Al6Sb5As [Cm]
functional: DFT (PBEsol)
unit cell volume (Z = 2): 676.3 Å³

matlockite (PbFCl) [P4/nmm]
functional: DFT (PBEsol)
volume of the unit cell: 118.7 Å³
number of formula units Z: 2
volume per atom: 19.79 Å³

W3MoO12 [P4/mmm]
functional: PET-OMAD-S (machine-learned potential)
unit cell volume: 219.9 Å³
number of atoms in the cell: 16
volume per atom: 13.75 Å³

Ir2Pt2GeSi3 [Pm]
functional: DFT (PBE)
unit cell volume: 122.4 Å³
number of formula units Z: 1
volume per atom: 15.30 Å³

BiSbO4 [Pnna]
functional: HSE06 hybrid DFT
unit cell volume: 322.1 Å³
number of formula units Z: 4

CaCoSn [P4/nmm]
functional: DFT-LDA
unit cell volume (Z = 2): 124.4 Å³

TiAgAl6 [P4/mmm]
functional: r2SCAN meta-GGA
unit cell volume: 128.1 Å³
number of formula units Z: 1

NaCdO2 [R-3m]
functional: DFT (PBEsol)
cell volume (hexagonal axes): 153.1 Å³
number of atoms in the cell: 12

FeReF7 [P-1]
functional: r2SCAN+U+rVV10
unit cell volume: 241.6 Å³
number of formula units Z: 2

HfVF6 [R-3]
functional: r2SCAN+U
unit cell volume (hexagonal axes, Z = 3): 386.6 Å³

ordered In0.8Ga0.2As [I-4]
functional: PET-OMat-S (machine-learned potential)
conventional cell volume (20 atoms): 567.7 Å³

BaS [R3m]
functional: PET-MAD-S 1.6 (machine-learned potential)
conventional cell volume (hexagonal axes): 394.0 Å³
number of formula units Z: 6
volume per atom: 32.83 Å³

LaTaO4 [Cmc21]
functional: PET-MAD-S 1.6 (machine-learned potential)
volume of the conventional unit cell (Z = 4): 326.8 Å³

PbCd5Te6 [R3]
functional: r2SCAN meta-GGA
volume of the conventional unit cell (hexagonal axes): 1335 Å³
number of formula units Z: 3
volume per atom: 37.09 Å³

Sr2PdSn3 [Cm]
functional: rev-vdW-DF2
unit cell volume (Z = 2): 344.1 Å³

Ti2Ni2Ir2ZnAl [P-4m2]
functional: r2SCAN meta-GGA
volume of the unit cell (Z = 1): 107.0 Å³
volume per atom: 13.38 Å³

CuSbS [Pnma]
functional: DFT (PBEsol)
conventional cell volume: 262.0 Å³
number of atoms in the cell: 12

TiCuAl2 [P4/mmm]
functional: mBEEF
cell volume (4 atoms): 57.41 Å³

LiTaIrIn [F-43m]
functional: DFT (PBEsol)
volume of the conventional unit cell (16 atoms): 248.5 Å³

rock-salt TlBr [Fm-3m]
functional: DFT (PBEsol)
conventional cell volume (8 atoms): 279.7 Å³

hexagonal La2O3 [P-3m1]
functional: MS2
conventional cell volume: 80.75 Å³
number of formula units Z: 1

CaO2 [Cmcm]
functional: HSE06 hybrid DFT
cell volume V: 171.6 Å³
number of atoms in the cell: 12

Na2Te [Fm-3m]
functional: DFT (PBE)
cell volume V (12 atoms): 392.4 Å³

GaCrSe3 [Pnma]
functional: r2SCAN+rVV10
volume of the conventional unit cell (20 atoms): 471.2 Å³